crystal, space group, system, functional, remark, result, measured
tetragonal GeSiS4, "I-4, no. 82", evaluated at temperature T = 600 K, r2SCAN, -, frequency below which heat is carried (50%) 54 cm-1; frequency below which heat is carried (90%) 123 cm-1, -
LaAlGe2, -, "slab model of the (001) surface, ca. 7 Å thick, in the ordered crystal's own setting, outermost Al sites occupied by Cu", vdW-DF-C09, -, density of states within about 0.2 eV of the Fermi level 0.453 states/eV per atom, -
rhombohedral Bi4Te3Se3, "R3m, no. 160", -, r²SCAN+rVV10, -, calculated least direct gap 0.46 eV; calculated band gap with spin-orbit coupling 0.15 eV, -
hexagonal Mg3PtIn3, "P63/mmc, no. 194", -, r2SCAN, -, mean Bader basin volume (Mg) 6.9 Å³; mean Bader basin volume (Pt) 40.7 Å³; mean Bader basin volume (In) 28.8 Å³, -
L12 FeNi3, Pm-3m, dilute Cr solute, r2SCAN, it replaces Fe; with a chemical potential of -0.51 eV for the replaced atom, heat of solution from its element 0.02 eV, -
rhombohedral CoIr3Sb4Te4, "R3, no. 146", -, SevenNet-0 (machine-learned potential), -, lowest optical phonon at the zone centre (negative if imaginary) 56.67 cm⁻¹, -
trigonal Sc9Mg3O2, "P-3m1, no. 164", -, r2SCAN, -, bulk modulus 72 GPa, -
(110)-oriented tetragonal Ga2SiTe surface, "I-42d, no. 122", -, r²SCAN+rVV10, -, surface energy 0.81 J/m², -
rhombohedral InSe (0001) on a cubic Si (111) substrate, -, -, r²SCAN+rVV10 with HSE06 band edges, -, valence offset (film less substrate) 0.88 eV; conduction offset (film less substrate) 0.89 eV, -
tetragonal Mg2ZnN2, "I4/mmm, no. 139", -, r²SCAN + spin-orbit coupling, "The undoped crystal's own electrons and holes change the coefficient by 10 μV/K or more up to 10¹⁸ per cm³ at 600 K and up to 10¹⁹ at 900 K, and the second set's often at heavier doping and lower temperature too. Those values, of which some even have their sign reversed, hang on the gap, and on giving electrons and holes the same relaxation time. r2SCAN usually makes a gap too narrow. HSE06 gives these bands a gap of 1.33 eV", undoped conductivity over relaxation time (600 K) 0.018 ×10¹⁸ per Ω m s; undoped conductivity over relaxation time (900 K) 0.33 ×10¹⁸ per Ω m s, -
Sn2Se3S, Pm, -, r²SCAN+rVV10 and r²SCAN, -, strongest infrared line 154 cm-1; strongest infrared line's intensity 601 km/mol; total infrared intensity 1827 km/mol; highest polar longitudinal frequency 307 cm-1, -
hexagonal BaZnGe, "P63/mmc, no. 194", +0.8% isotropic strain within the (0001) plane, r2SCAN, -, strain normal to the (0001) plane -0.583 %, -
rhombohedral TeSe2, "R-3m, no. 166", -, r²SCAN+rVV10, -, bulk over shear modulus 2.01; longitudinal sound speed 2.97 km/s; transverse sound speed 1.63 km/s; mean sound speed 1.81 km/s; Debye temperature 178 K; minimum lattice thermal conductivity 0.38 W/(m K), -
chalcopyrite copper indium telluride, -, -, Boltzmann equation in r²SCAN+rVV10, -, "share of the lattice thermal conductivity that is tunnelling between modes at 300 K by the Boltzmann equation in r2SCAN 1.80 %; ratio of the best direction's lattice thermal conductivity to the worst's at 300 K by the Boltzmann equation in r2SCAN 1.02; lattice thermal conductivity in its worst direction at 300 K by the Boltzmann equation in r2SCAN 8.03 W/(m K); mean width of the phonons, as a share of their frequency, at 300 K by the Boltzmann equation in r2SCAN 1.42 %; mean lattice thermal conductivity in r2SCAN with dispersion forces at 300 K 8.15 W/(m K)", "thermal conductivity 4.9 W/(m K) (chalcopyrite, 300 K)"
orthorhombic cesium tetrafluoroaurate, "Immm, no. 71", -, HSE06, -, calculated least direct gap 4.75 eV; calculated band gap with spin-orbit coupling 4.43 eV; calculated least direct gap with spin-orbit coupling 4.63 eV, -
Ca3Cr2O8, C2, -, r²SCAN+U and HSE06, signs depend on the cell's orientation, piezoelectric stress coefficient (e34) 0.14 C/m²; piezoelectric stress coefficient (e36) 0.03 C/m², -
cubic Ti3MoFe4, "Im-3m, no. 229", "double counting: fixed, bands: pbesol, kelvin: 600", PBEsol+DMFT at 600 K with a fixed double counting, -, "magnetic ions' share of the states at the poorer edge of the gap by DMFT, taken as 0 if there is no gap or a wide band sets it 0.00 %", -
zircon-type hafnium orthosilicate, -, H interstitial defect adjacent to a H interstitial defect, r2SCAN, -, binding energy (positive if they attract) (H_i(+1) + H_i(+1) → H_i–H_i(+2)) -0.24 eV; binding energy (positive if they attract) (H_i(-1) + H_i(+1) → H_i–H_i(0)) 1.60 eV; binding energy (positive if they attract) (H_i(-1) + H_i(-1) → H_i–H_i(-2)) 0.05 eV, -
tetragonal Zr5NbPd4, "P4/mmm, no. 123", -, r2SCAN, -, magnetisation 0.023 T; spin polarisation at Fermi level 0.0 %, -
orthorhombic MgSnAsP, "I212121, no. 24", "O replacing P, in the growth environment that most promotes this defect", r²SCAN+rVV10 with HSE06 band edges, -, formation energy with Fermi level in mid gap 2.78 eV, -
monoclinic Ag2TiTe3O12, "C2/m, no. 12", -, r2SCAN, -, energy above hull 0.0 meV/atom; cohesive energy 4.09 eV/atom; density 5.35 g/cm³; formation energy with spin-orbit coupling -1.227 eV/atom, -
(310)-oriented cubic MnFe surface, "Pm-3m, no. 221", -, r2SCAN, -, work function 3.86 eV, -
orthorhombic yttrium oxyfluoride, "Pnma, no. 62", evaluated at temperature T = 600 K, r2SCAN, -, frequency below which heat is carried in 100 nm grains (50%) 115 cm-1; frequency below which heat is carried in 100 nm grains (90%) 431 cm-1, -
rhombohedral thorium nitride fluoride, "R-3m, no. 166", -, r2SCAN, -, static permittivity 18.7, -